Formula & Symmetry & Functional & Result \\
\hline
BaNiPuSe$_3$ & No. 63 & r2SCAN+rVV10 & E$_{hull}$ 17 meV per atom; cohesion energy 4.81 eV/atom; density of states at the Fermi level 0.54 per eV per atom; γ$_{bare}$ 7.68 mJ/(mol K²); ρ$_{calc}$ 7.41 g/cc; E$_{form}$ (SOC) -1.646 eV/atom \\
ScNi & No. 62 & r²SCAN & E$_{hull}$ 20 meV per atom; cohesion energy 4.79 eV/atom; density of states at the Fermi level 0.70 per eV per atom; γ$_{bare}$ 3.28 mJ/(mol K²); ρ$_{calc}$ 5.28 g/cc \\
Zr$_3$RuIr$_2$Ga$_3$ & No. 189 & r²SCAN & E$_{hull}$ 0.0 meV per atom; cohesion energy 5.99 eV/atom; density of states at the Fermi level 0.54 per eV per atom; γ$_{bare}$ 11.34 mJ/(mol K²); ρ$_{calc}$ 10.57 g/cc; E$_{form}$ (SOC) -0.862 eV/atom \\
Fr$_2$S$_2$ & No. 71 & r2SCAN+rVV10 & phonon contribution to the entropy (T = 50 K) 57.2 J/(mol K); phonon contribution to the entropy (T = 100 K) 106.4 J/(mol K); phonon contribution to the entropy (T = 200 K) 166.8 J/(mol K); phonon contribution to the entropy (T = 298 K) 204.0 J/(mol K); phonon contribution to the entropy (T = 600 K) 272.0 J/(mol K); phonon contribution to the entropy (T = 1000 K) 322.8 J/(mol K) \\